DFT results

Within r2SCAN, the (01-12) face of Ni<sub>3</sub>Sn<sub>4</sub> (R-3m, no. 166) (Sn termination above Sn) is found to have a surface energy of 1.1 J/m2.

The (11-20) face of Nb<sub>2</sub>W<sub>3</sub>Mo<sub>4</sub> (P-3m1, no. 164) (4.5 Å film) was studied in HSE06 (remark: doubtful: it includes the strain energy of another functional's geometry), where its surface energy equals 3.2 J/m2.

Within r2SCAN, the (3-2-12) face of Mg<sub>3</sub>OsO<sub>6</sub> (R-3, no. 148) is found to have a surface energy of 1.2 J/m2.

The (310) face of NbSiO<sub>4</sub> (I4<sub>1</sub>/amd, no. 141) was studied in r2SCAN, where its surface energy equals 1.0 J/m2.